Calculated properties

Calculations on rhombohedral MgZn<sub>4</sub>S<sub>3</sub>Se<sub>2</sub> (#160) with PBEsol+D3(BJ) yield a conventional cell volume (hexagonal axes) of 633.0 Å³, a number of formula units Z of 3 and a volume per atom of 21.10 Å³.

Calculations on orthorhombic sodium gold selenide (NaAuSe) (#63) with BEEF-vdW yield a conventional cell volume of 320.2 Å³ and a number of atoms in the cell of 12.

With DFT-r2SCAN, we obtain for rhombohedral indium gallium aluminum arsenide (InGa<sub>3</sub>AlAs<sub>5</sub>) (#160) a conventional cell volume (hexagonal axes, 30 atoms) of 716.9 Å³ and a volume per atom of 23.90 Å³.

Calculations on orthorhombic vanadium fluoride (V<sub>2</sub>F) (#69) with DFT-PBEsol yield a conventional cell volume of 143.3 Å³, a number of formula units Z of 4 and a volume per atom of 11.94 Å³.

Calculations on tetragonal Ti<sub>7</sub>Sn intermetallic (#139) with DFT-r2SCAN (remark: doubtful) yield a conventional cell volume (Z = 2) of 285.3 Å³ and a volume per atom of 17.83 Å³.

With DFT-r2SCAN, we obtain for trigonal scandium hafnium nitride (Sc<sub>5</sub>Hf<sub>6</sub>N<sub>12</sub>) (#164) a conventional cell volume of 269.8 Å³ and a number of formula units Z of 1.

With DFT-PBEsol, we obtain for hexagonal rubidium sodium phosphide (Rb<sub>2</sub>NaP) (#194) a conventional cell volume (8 atoms) of 263.7 Å³.

Calculations on monoclinic Sn<sub>2</sub>BiSbSe<sub>5</sub> (#8) with DFT-PBEsol yield a conventional cell volume (Z = 2) of 504.6 Å³.

With DFT-r2SCAN, we obtain for tetragonal RuPt<sub>4</sub> intermetallic (#87) a conventional cell volume of 149.2 Å³, a number of formula units Z of 2 and a volume per atom of 14.92 Å³.

Calculations on LiYAuIn (F-43m) with DFT-r2SCAN yield a conventional cell volume of 317.6 Å³ and a number of formula units Z of 4.

With r2SCAN+D4, we obtain for P2O2F4 (P-1) a conventional cell volume (Z = 2) of 233.4 Å³.

With DFT-r2SCAN, we obtain for monoclinic hafnium titanium nitride (HfTiN) (#12) a conventional cell volume (12 atoms) of 167.2 Å³.

Calculations on monoclinic lead tin mercury telluride (PbSn<sub>2</sub>HgTe<sub>4</sub>) (#10) with PET-OMat-S (machine-learned potential) yield a conventional cell volume of 260.4 Å³ and a number of formula units Z of 1.

With HSE06+D3, we obtain for rhombohedral SrCdSeS (#160) a conventional cell volume (hexagonal axes, 12 atoms) of 286.4 Å³.

Calculations on hexagonal Au<sub>2</sub>Cu intermetallic (#189) with EAM (force field) yield a conventional cell volume of 133.1 Å³ and a number of formula units Z of 3.

Calculations on Hf3Au (Pm-3n) with DFT-PBEsol yield a conventional cell volume of 157.0 Å³, a number of atoms in the cell of 8 and a volume per atom of 19.63 Å³.

Calculations on trigonal SrGa<sub>2</sub>Ge<sub>2</sub>O<sub>8</sub> (#147) with DFT-PBEsol yield a conventional cell volume (Z = 1) of 197.2 Å³ and a volume per atom of 15.17 Å³.

With DFT-PBEsol, we obtain for tetragonal Fe<sub>7</sub>Co intermetallic (#139) a conventional cell volume of 175.1 Å³, a number of atoms in the cell of 16 and a volume per atom of 10.94 Å³.

Calculations on hexagonal lutetium scandium oxide (#185) with DFT-r2SCAN yield a conventional cell volume (Z = 6) of 389.4 Å³.

With DFT-r2SCAN, we obtain for rhombohedral magnesium mercury zinc telluride (MgHg<sub>3</sub>ZnTe<sub>5</sub>) (#160) a conventional cell volume (hexagonal axes) of 1012 Å³ and a number of formula units Z of 3.

With DFT-PBEsol, we obtain for triclinic MoWRh<sub>4</sub> intermetallic (#2) a conventional cell volume of 168.2 Å³, a number of atoms in the cell of 12 and a volume per atom of 14.02 Å³.

Calculations on Al3In5O12 (P1) with DFT-PBE yield a conventional cell volume of 217.9 Å³, a number of atoms in the cell of 20 and a volume per atom of 10.90 Å³.

Calculations on AgCu7 (P4/mmm) with DFT-r2SCAN yield a conventional cell volume (Z = 1) of 97.67 Å³.

With SCAN+rVV10, we obtain for tetragonal TiPtAg intermetallic (#107) a conventional cell volume of 94.49 Å³, a number of atoms in the cell of 6 and a volume per atom of 15.75 Å³.

With vdW-DF3-opt2, we obtain for α-K<sub>2</sub>Hg<sub>3</sub>Sn<sub>2</sub>S<sub>8</sub> a conventional cell volume (60 atoms) of 1634 Å³ and a volume per atom of 27.24 Å³.

Calculations on rhombohedral CaLa<sub>2</sub>SiO<sub>6</sub> (#148) with DFT-HSE06 yield a conventional cell volume (hexagonal axes) of 370.3 Å³, a number of formula units Z of 3 and a volume per atom of 12.34 Å³.

Calculations on tetragonal Sc<sub>2</sub>RuCd<sub>2</sub> intermetallic (#139) with DFT-r2SCAN yield a conventional cell volume of 194.8 Å³ and a number of formula units Z of 2.

Calculations on tetragonal CuGa<sub>2</sub>PS<sub>2</sub> (#119) with AM05 yield a conventional cell volume of 228.0 Å³ and a number of formula units Z of 2.

Calculations on wurtzite magnesium telluride (#186) with PET-MAD-S 1.6+D3(BJ) (machine-learned potential) yield a conventional cell volume (Z = 2) of 132.7 Å³ and a volume per atom of 33.17 Å³.

With DFT-HSE06, we obtain for rhombohedral Ta<sub>7</sub>O<sub>13</sub>N<sub>3</sub> (#160) a conventional cell volume (hexagonal axes) of 1816 Å³, a number of formula units Z of 3 and a volume per atom of 26.32 Å³.

Calculations on rhombohedral Ba<sub>2</sub>NF (#160) with DFT-r2SCAN yield a conventional cell volume (hexagonal axes, 12 atoms) of 272.8 Å³ and a volume per atom of 22.73 Å³.

Calculations on hexagonal hafnium titanium sulfide (HfTi<sub>7</sub>S<sub>8</sub>) (#187) with DFT-PBEsol yield a conventional cell volume (16 atoms) of 234.3 Å³ and a volume per atom of 14.65 Å³.